DFT (r2SCAN) run on Na3MoN3 (Cc) finished: net moment per formula unit = 0.00 μB